First-principles data

1. CrFeGe in P-3m1: r2SCAN magnetic moment 1.0 μB per formula unit
2. RhAsS in Pmn2$_1$, No. 31: r2SCAN magnetic moment 0.00 μB per formula unit
3. TiIn$_2$CoO$_6$ in R3, No. 146: r2SCAN (remark: another spin order may be lower) magnetic moment 3.0 μB per formula unit
4. Al$_5$S$_2$Cl in P3m1, No. 156: r2SCAN+rVV10 magnetic moment 0.00 μB per formula unit
5. BiAsTeSe2 in R3m: r2SCAN+rVV10 magnetic moment 0.00 μB per formula unit
6. trirutile nickel tantalate: r2SCAN+U magnetic moment 0.00 μB per formula unit
7. Ga$_{10}$Hf$_{11}$ in I4/mmm, No. 139: r2SCAN magnetic moment 0.00 μB per formula unit
8. CuCo$_3$Cr$_2$ in P4/mmm, No. 123: PBEsol (remark: doubtful) magnetic moment 0.49 μB per formula unit
9. Fe$_6$CaP$_4$ in Amm2, No. 38: r2SCAN magnetic moment 5.87 μB per formula unit
10. AlTb$_3$Si$_3$O$_{12}$ in Ia-3, No. 206: r2SCAN (remark: 4f moments left out) magnetic moment 0.00 μB per formula unit
11. Hf$_2$LiN$_3$ in C2/m, No. 12: r2SCAN magnetic moment 0.00 μB per formula unit
12. Co$_3$MnGe$_2$ in Immm, No. 71: r2SCAN magnetic moment 6.16 μB per formula unit
13. PtYCa$_2$ in P2$_1$/c, No. 14: r2SCAN magnetic moment 0.00 μB per formula unit
14. InRhU in P-62m, No. 189: LDA (remark: other calculations of this phase find no net moment) magnetic moment 1.71 μB per formula unit
15. NiCoFe$_2$ in Amm2, No. 38: LDA (remark: another spin order may be lower) magnetic moment 7.24 μB per formula unit
16. Li2PdSe2 in Cmc21: r2SCAN+rVV10 magnetic moment 0.00 μB per formula unit
17. Pt$_2$Ni$_3$Fe$_3$ in Fmmm, No. 69: r2SCAN magnetic moment 12.63 μB per formula unit
18. KCrS$_2$ (potassium chromium disulfide) in P-3m1, No. 164: PBEsol (remark: another spin order may be lower) magnetic moment 3.0 μB per formula unit
19. AlTaO4 in Cmmm: r2SCAN magnetic moment 0.00 μB per formula unit
20. BeSiB2As4 in I-4: HSE06 magnetic moment 0.00 μB per formula unit
21. Mn7O8 in Fm-3m: r2SCAN magnetic moment 3.0 μB per formula unit
22. Ga$_4$Li$_{15}$ in P-1, No. 2: PBE magnetic moment 0.00 μB per formula unit
23. BaNiO₃ in Pm3̄m: r2SCAN+rVV10 (remark: other calculations of this phase find no net moment) magnetic moment 1.41 μB per formula unit
24. TiNi$_2$ZnLi$_2$O$_6$ in C2/m, No. 12: r2SCAN magnetic moment 0.00 μB per formula unit
25. UBa$_3$O$_6$ in R-3, No. 148: r2SCAN magnetic moment 0.00 μB per formula unit
26. NaB$_3$S$_5$ in P1, No. 1: r2SCAN+rVV10 magnetic moment 0.00 μB per formula unit
27. ZrMnNi2 in Amm2: PBEsol (remark: another spin order may be lower) magnetic moment 3.73 μB per formula unit
28. CuBa$_2$NaO$_3$ in P4/mmm, No. 123: PBE magnetic moment 0.00 μB per formula unit
29. Y₂AsBr₂ in P6₃/mmc: vdW-DF3-opt2 magnetic moment 0.00 μB per formula unit
30. SrAl2C2 in Fddd: r2SCAN magnetic moment 0.00 μB per formula unit
31. ReVSr$_2$O$_6$ in Fm-3m, No. 225: r2SCAN (remark: other calculations of this phase find no net moment) magnetic moment 1.39 μB per formula unit
32. pyrite-type platinum dioxide: r2SCAN magnetic moment 0.00 μB per formula unit